compound	symmetry	theory	result
YBiSe₂F₂	Pm, monoclinic	HSE06+D3(BJ)	cell volume 117.1 Å³; number of formula units Z 1; volume per atom 19.52 Å³
SnGe₄Pb	P3m1, trigonal	DFT-PBEsol	conventional cell volume 165.8 Å³; number of formula units Z 1; volume per atom 27.63 Å³
Cs₂Ni(NO₃)₄	P1̄, triclinic	r²SCAN+U	unit-cell volume 604.2 Å³; number of formula units Z 2
La₃LuNa₄O₄	I4mm, tetragonal	optPBE-vdW	volume of the conventional unit cell (24 atoms) 660.5 Å³; volume per atom 27.52 Å³
B3 beryllium selenide	-	DFT-PBEsol	cell volume V 135.4 Å³; number of atoms in the cell 8
MgCu₂Zn₃O₆	P31m, trigonal	MACE-MPA-0 (machine-learned potential)	unit cell volume 146.5 Å³; number of formula units Z 1
LuPt₂Ga	Cmcm, orthorhombic	DFT-r2SCAN	unit cell volume (Z = 4) 278.9 Å³
LaPtGe2Sn	I4mm	DFT-r2SCAN	volume of the unit cell (Z = 2) 221.7 Å³
cubic CsCdCl3	Pm-3m	DFT (LDA)	unit cell volume (5 atoms) 133.2 Å³; volume per atom 26.63 Å³
LiZrSiP	P4/nmm	PET-OMat-S (machine-learned potential)	cell volume 126.6 Å³; number of formula units Z 2
KFeGaH₆	C2, monoclinic	DFT-r2SCAN	volume of the unit cell 188.0 Å³; number of atoms in the cell 18; volume per atom 10.44 Å³
Zr₂Ge	I4/mcm, tetragonal	BEEF-vdW	unit-cell volume (Z = 4) 242.1 Å³
Li₂PbGeS₄	I4̄2m, tetragonal	DFT-HSE06	volume of the unit cell 333.6 Å³; number of atoms in the cell 16
LaY₃S₆	R3̄, rhombohedral	r²SCAN+rVV10	cell volume V (hexagonal axes, Z = 6) 1604 Å³; volume per atom 26.74 Å³
Pd₃Al	P6₃/mmc, hexagonal	r²SCAN+rVV10	unit cell volume (Z = 2) 115.0 Å³
Hf₂TaC₃	I4/mmm, tetragonal	MACE-MPA-0 (machine-learned potential)	unit-cell volume 144.2 Å³; number of formula units Z 2; volume per atom 12.02 Å³
MnAu₆Sn	C2/m, monoclinic	DFT-r2SCAN	unit cell volume (16 atoms) 287.5 Å³; volume per atom 17.97 Å³
tetragonal strontium zirconate	-	DFT-r2SCAN	unit cell volume 278.4 Å³; number of formula units Z 4; volume per atom 13.92 Å³
lithium cobalt oxide	P4/mmm, tetragonal	rSCAN	volume of the conventional unit cell 32.26 Å³; number of formula units Z 1
CdZr₆N₄	Cmcm, orthorhombic	DFT-PBEsol	cell volume 635.8 Å³; number of atoms in the cell 44
cubic perovskite lead titanate	-	DFT-PBEsol	unit cell volume 60.15 Å³; number of formula units Z 1
Zr2Hg3In3	Pmmm	r²SCAN+rVV10	unit-cell volume (Z = 1) 169.4 Å³
YAgSnS₄	Imma, orthorhombic	DFT-r2SCAN	unit cell volume (28 atoms) 670.0 Å³
CsRbNaScF₆	F4̄3m, cubic	revPBE	conventional cell volume (40 atoms) 733.3 Å³; volume per atom 18.33 Å³